LDA gives monoclinic Se6Sn2Zr (space group C2/m) a volume of the conventional unit cell (Z = 2) of 441.3 Å³.
HSE06+D3(BJ) predicts that C12H8N2Te4 (space group P-1) has a volume of the conventional unit cell (26 atoms) of 324.7 Å³.
PBEsol gives perovskite BaO3Sn a volume of the conventional unit cell (5 atoms) of 70.19 Å³.
rSCAN predicts that orthorhombic O6Si2Ti (space group C222) has a volume of the conventional unit cell (18 atoms) of 280.0 Å³.
r²SCAN gives trigonal As2Cr2CuS4 (space group P3m1) a volume of the conventional unit cell of 165.9 Å³ and a number of atoms in the cell of 9.
r2SCAN+U predicts that orthorhombic AuBiMnO5 (space group Pbam) has a volume of the conventional unit cell of 410.2 Å³, a number of formula units Z of 4 and a volume per atom of 12.82 Å³.
r2SCAN+rVV10 gives triclinic AgCl8Li2Th (space group P-1) a volume of the conventional unit cell (Z = 1) of 291.4 Å³.
r²SCAN gives tetragonal Cr2LuSi2 (space group I4/mmm) a volume of the conventional unit cell (10 atoms) of 162.6 Å³.